With an optimally tuned hybrid (PBE-based), we obtain for Ca2Ga2Se2S3 (P-3m1, No. 164) a tuned share of exact exchange at short range of 35.6 % and a spread of the Wannier function that it's tuned on of 2.02 Å².

Calculations on Ti3SnO8 (Immm, No. 71) with an optimally tuned hybrid (PBE-based) yield a tuned share of exact exchange at short range of 19.9 % and a spread of the Wannier function that it's tuned on of 1.17 Å².

With an optimally tuned hybrid (PBE-based), we obtain for Rb2Si4O9 (P-1, No. 2) a tuned share of exact exchange at short range of 36.9 % and a spread of the Wannier function that it's tuned on of 2.16 Å².

With an optimally tuned hybrid (PBE-based), we obtain for stannite CZGS a tuned share of exact exchange at short range of 25.4 % and a spread of the Wannier function that it's tuned on of 0.76 Å².